Simulation summary

We ran r2SCAN on Co2La8C (space group C2/m, #12) and found that its bulk modulus K is 21 GPa.
We ran r2SCAN on LiP (space group P21/c, #14) and found that its bulk modulus K is 43 GPa.
When Ga2ZnCuIr2Zr3 (space group Amm2, #38) is calculated with r2SCAN, the bulk modulus K is 155 GPa.
When Mn3GeC (space group I4/mcm, #140) is calculated with r2SCAN, the bulk modulus K is 142 GPa.
We ran r²SCAN+rVV10 on In2MnF6 (space group P-1, #2) and found that its bulk modulus K is 65 GPa.
We ran r²SCAN+rVV10 on CeKSiS4 (space group P21, #4) and found that its bulk modulus K is 26 GPa.
We ran rev-vdW-DF2 on InBNAs (space group Amm2) and found that its bulk modulus K is 68 GPa.
We ran r2SCAN on NbTiHf2C4 (space group P2/m, #10) and found that its bulk modulus K is 266 GPa.